compound & space group & functional & nearest neighbours (Rh–Zn) [Å] & nearest neighbours (Ce–Rh) [Å] \\
\hline
CeRhZn & Pnma & r2SCAN & 2.63 & 2.78 \\